With r²SCAN, we obtain for the (101) surface of BaSrBi3 in Pnna (remark: on (101), N next to Ba and Sr, H to Bi) an adsorption energy ΔE_ads of NH3 dissociated into neighboring fragments, calculated with r2SCAN of 0.17 eV.